Computed values

r²SCAN run on Li4Se8Tm3Y [R-3m] finished: me* (DOS) = 1.0 m_e, NC (300 K) = 2.6e+19 cm⁻³, CB1–CB2 separation = 0.00 eV, mh = 0.78 m_e, effective hole mass for density of states calculations = 2.3 m_e, hole effective density of states (Nv) at 300 K = 8.5e+19 cm⁻³
r²SCAN run on O5Se2Zn [Pbcn] finished: average linear thermal expansivity at T = 300 K = 10.5 ppm/K, direction-averaged linear thermal expansivity at 300 K from a full quasi-harmonic calculation = 11.0 ppm/K, Grüneisen parameter γ at 300 K = 0.89, thermal pressure slope αV·KT at 300 K = 2.1 MPa/K, relative volume increase due to zero-point motion = 0.76 % of volume, volume V at T = 300 K = 13.61 Å³ per atom